Simulation summary

r2SCAN meta-GGA run on ErB2C2 [P4/mbm, tetragonal] finished: phonon cutoff frequency = 1362 cm⁻¹, mean phonon frequency = 588 cm⁻¹, Debye temp. (from avg. phonon frequency) = 1128 K, max. phononic bandgap width = 122 cm⁻¹, phonon zero-point energy E_ZP = 109.4 meV atom⁻¹, gravimetric heat capacity at constant volume (298 K) = 0.333 J/g·K
HSE06 hybrid DFT run on wurtzite gallium nitride [P6_3mc, hexagonal], F interstitial adjacent to the F interstitial (F(i)–F(i)) (remark: the host may rearrange around F_i–F_i(0); F_i can rearrange into a lower defect) finished: E_bind (neutral defects, positive if bound) = 2.24 eV
HSE06 hybrid DFT run on CoIrF6 [R-3, rhombohedral] finished: maximum absolute site-projected moment within Co spheres = 2.64 μB, maximum absolute site-projected moment within Ir spheres = 0.54 μB
r2SCAN+U run on K2PbNiF6 [Pmmn, orthorhombic] finished: E_hull = 62 meV atom⁻¹, density = 4.52 g/cc, SOC-corrected formation energy = -2.608 eV/atom
HSE06 hybrid DFT run on Ga5Sb3Se3 [Pmm2, orthorhombic] finished: density = 5.063 g/cc, mean distance to the closest neighbouring atom = 2.480 Å, lattice constant a = 4.170 Å, b lattice parameter = 12.45 Å, c lattice constant = 6.009 Å, mean bond length between the Ga site and its 4 nearest neighbours = 2.567 Å
r2SCAN+rVV10 run on Ba3Se4I2 [C2/c, monoclinic], temperature: 300 K finished: phonon frequency below which 50% of the heat is carried for a grain size of 100 nm = 26 cm⁻¹, phonon frequency below which 90% of the heat is carried for a grain size of 100 nm = 88 cm⁻¹
DFT-LDA run on HfGaAl [P4/nmm, tetragonal], (100)-oriented surface, film thickness 5.8 Å finished: surface energy σ = 1.95 J m-2
r2SCAN with HSE06 band edges run on BaCuSF (barium copper sulfur fluoride) [P4/nmm, tetragonal], vacancy on the Cu sublattice (VCu), at the defect's most favorable μ limit finished: E_f(q = 0, E_F = E_VBM) = 0.60 eV, E_f(q = -1, E_F = E_VBM) = 0.72 eV
r2SCAN meta-GGA run on Pr3NiGa10 [Pmmm, orthorhombic] finished: stiffness matrix element C44 = 58.1 GPa, stiffness matrix element C55 = 63.4 GPa, stiffness matrix element C66 = 53.5 GPa
r2SCAN + SOC run on RbHoS2 [R-3m, rhombohedral], hole transport finished: (S²σ/τ)_max at room temperature = 7.8 ×10¹⁰ W/(m K² s), (S²σ/τ)_max at T = 600 K = 20 ×10¹⁰ W/(m K² s), (S²σ/τ)_max at T = 900 K = 39 ×10¹⁰ W/(m K² s)
r2SCAN meta-GGA run on YMg3Ni [P2_1/m, monoclinic] finished: ρλ along the worst axis = 28.8 ×10⁻¹⁶ Ω m²
HSE06 + SOC run on AlxGa1−xAs (x = 0.375)/Si1−xGex (x = 0.96875) on a (110) Ge substrate finished: valence-band edge of Al0.375Ga0.625As above that of Si0.03125Ge0.96875 = -0.827 eV, theoretical bandgap of Al0.375Ga0.625As = 1.813 eV, theoretical bandgap of Si0.03125Ge0.96875 = 0.724 eV
HSE06 hybrid DFT run on Sr3Al3TaSi2O14 [P321, trigonal] finished: theoretical direct band gap = 6.46 eV
r2SCAN+U run on CoB2S4O16 [P2_1/c, monoclinic], (10-1)-oriented surface, top layer O (out of 3 O), then O, S, half a plane of O, O, S, BO, 2 O (out of 3 O) and Co, from the bulk band edges finished: surface IP = 9.64 eV
r2SCAN + SOC run on Mg2Ga2Se5 [P-3m1, trigonal], electron transport (remark: The undoped crystal's own electrons and holes change the coefficient by 10 μV/K or more up to 10¹⁸ per cm³ at 900 K, and the second set's often at heavier doping and lower temperature too. Those values hang on the gap, and on giving electrons and holes the same relaxation time. r2SCAN usually makes a gap too narrow. HSE06 gives these bands a gap of 1.24 eV) finished: S at carrier concentration 1e+18 cm⁻³ and T = 300 K = -262 μV/K, S at carrier concentration 1e+19 cm⁻³ and T = 300 K = -101 μV/K, S at carrier concentration 1e+20 cm⁻³ and T = 300 K = -26 μV/K
r2SCAN meta-GGA run on NdCo2Ge2 [I4/mmm, tetragonal] (remark: With all its spins parallel, the crystal lies 32 meV per spin above this order in r2SCAN, which is far less than in the model. So its spins don't follow the model, and none of these values can be relied on) finished: paramagnetic Curie temperature θ_p with 4f moments omitted = -276 K